- Zr3Ge (P4_2/n, no. 86): r²SCAN, harmonic upper edge divided by lower edge of the lowest-frequency gap in the r2SCAN phonon spectrum (set to 1 without a gap) 1, r2SCAN ZPE 28.6 meV atom⁻¹, lattice vibrational entropy (r2SCAN, T = 298 K) 138.0 J/(mol K)
- Sr2RhPt3Sb4 (P-4m2, no. 115): r2SCAN energy above hull (E_hull) 28 meV atom⁻¹, cohesive energy 4.45 eV atom⁻¹, N(EF) 0.57 per eV per atom, bare Sommerfeld coefficient 13.4 mJ/(mol K²), ρ_calc 9.69 g cm⁻³, heat of formation with spin-orbit effects included -0.805 eV atom⁻¹
- K2SrV4O12 (P4/nbm, no. 125): r2SCAN constant-volume heat capacity at 50 K 89 J/(mol K), constant-volume heat capacity at 100 K 192 J/(mol K), constant-volume heat capacity at 200 K 300 J/(mol K), constant-volume heat capacity at 298 K 355 J/(mol K), constant-volume heat capacity at 600 K 429 J/(mol K), constant-volume heat capacity at 1000 K 456 J/(mol K)
- MgAg2Sn (P4/mmm): r2SCAN minimum optical phonon frequency ω_min at the Γ point (imaginary modes negative) 69.76 cm^-1, isotropically averaged linear thermal expansion coefficient (TEC) at 300 K 23.09 10⁻⁶/K, mode-averaged Grüneisen parameter at T = 300 K 2.526, constant-pressure heat capacity at 300 K 102.72 J/(mol K), entropy S at T = 298.15 K 176.00 J/(mol K)
- Nb2GaP (R-3m, no. 166): PBEsol+DMFT electronic specific-heat coefficient γ 6.964 mJ/(mol K²)
- Mg2CuGe (P2_1/m, no. 11): r2SCAN energy above hull (E_hull) 139 meV atom⁻¹, cohesive energy 2.94 eV atom⁻¹, N(EF) 0.28 per eV per atom, bare Sommerfeld coefficient 2.64 mJ/(mol K²), ρ_calc 4.45 g cm⁻³
- Sr2AuBi2 (C2/m, no. 12): r²SCAN+rVV10 energy above hull (E_hull) 71 meV atom⁻¹, cohesive energy 3.39 eV atom⁻¹, N(EF) 0.13 per eV per atom, bare Sommerfeld coefficient 1.55 mJ/(mol K²), ρ_calc 8.32 g cm⁻³, heat of formation with spin-orbit effects included -0.828 eV atom⁻¹
- Sc2RhZn (Fm-3m): PBEsol+DMFT electronic specific-heat coefficient γ 6.368 mJ/(mol K²)